ThPdBi in F-43m
functional: r²SCAN+rVV10
magnetic moment: 0.00 μB per formula unit

LaCeCu2Si2 in P-6m2
functional: HSE12s
remark: another spin order may be lower
magnetic moment: 1.03 μB per formula unit

PdPtZn2 in I4/mmm
functional: DFT-r2SCAN
total magnetic moment: 0.00 μB per formula unit

Ni2PdO3 in P-3m1
functional: r²SCAN+U
magnetic moment per formula unit: 0.00 μB

BaSn2Bi in Cm
functional: r²SCAN+rVV10
magnetic moment per formula unit: 0.00 μB

Ti9Ta3Sn3C8As3 in Pm
functional: DFT-PBEsol
net magnetic moment: 0.00 μB per formula unit

Bi8Te7 in P-3m1
functional: r²SCAN+rVV10
total magnetic moment per formula unit: 0.00 μB

LiAlSiTe4 in I-4
functional: r²SCAN+rVV10
magnetic moment: 0.00 μB/formula unit

Eu2YbNbO6 in P2_1/c
functional: DFT-r2SCAN
net moment per formula unit: 13.0 μB

Ag2CdSiTe4 in I-42m
functional: DFT-r2SCAN
magnetic moment: 0.00 μB/formula unit

NaLi2TaSe4 in P-42m
functional: r²SCAN+rVV10
total magnetic moment: 0.00 μB/formula unit

Rb2CaO2 in Ibam
functional: DFT-r2SCAN
magnetic moment: 0.00 μB/formula unit

K2NaAuTe2 in Ibam
functional: DFT-PBE
magnetic moment: 0.00 μB per formula unit

ThRuP in P6_3/mmc
functional: r²SCAN+rVV10
total magnetic moment: 0.00 μB per formula unit

Ti7NbC8 in Fm-3m
functional: DFT-r2SCAN
total magnetic moment per formula unit: 0.00 μB

BaMn2O4 in Cmcm
functional: DFT-r2SCAN
remark: another spin order may be lower
total spin moment: 8.00 μB/formula unit

Fe4Co in C2/m
functional: mBEEF
total magnetic moment: 12.16 μB per formula unit

Cs4Hf3O7(O2) in P2_1/m
functional: DFT-r2SCAN
total spin moment: 0.00 μB/formula unit

NiTiSiO5 in Pnnm
functional: r²SCAN+U
magnetic moment: 0.00 μB/formula unit

Mo2TcAl2Si4 in I4/mmm
functional: DFT-PBEsol
magnetic moment per formula unit: 0.00 μB

Au8Mn3Cu in C2/m
functional: DFT-HSE06
remark: another spin order may be lower
magnetic moment: 13.47 μB per formula unit

CaPr2Si2 in P4/mbm
functional: DFT-r2SCAN
remark: 4f moments left out
net moment m per formula unit: 0.00 μB

Bi2MgSe4 in I-4m2
functional: r²SCAN+rVV10
magnetic moment: 0.00 μB/formula unit

Mg6Cu2Zn in Immm
functional: DFT-r2SCAN
magnetic moment: 0.00 μB/formula unit

cadmium tin diphosphide chalcopyrite
functional: DFT-HSE06
net moment m per formula unit: 0.00 μB

TaW3Bi in P4/nmm
functional: r²SCAN+rVV10
total magnetic moment: 0.00 μB per formula unit

RhCo in R-3m
functional: DFT-PBEsol
remark: another spin order may be lower
net moment: 1.78 μB/formula unit

RhAg8 in I4/mmm
functional: DFT-r2SCAN
magnetic moment: 0.00 μB/formula unit

AcPdSb in F-43m
functional: DFT-r2SCAN
net magnetic moment: 0.00 μB/formula unit

Cs13Fe4O17 in P1
functional: r²SCAN+U
remark: the magnetic order is undecided
total spin moment: 11.00 μB/formula unit

FePdNi2 in P4/mmm
functional: LDA (VWN)
total magnetic moment: 4.58 μB/formula unit

Ba3La2Sb4 in P6_3/mcm
functional: DFT-r2SCAN
remark: the magnetic order is undecided
magnetic moment: 0.69 μB/formula unit